{"formula": "cubic Pr3Tl", "sg": "Pm-3m, No. 221", "xc": "r2SCAN", "sizes of spin moments without 4f moments (with spin-orbit coupling, Pr) [μB]": 0.26, "net spin moment without 4f moments (with spin-orbit coupling) [μB per formula unit]": 1.19}
{"formula": "trigonal V2PdAgS4", "sg": "P-3m1, No. 164", "xc": "r2SCAN", "density of states within about 0.2 eV of the Fermi level [states/eV per atom]": 0.402}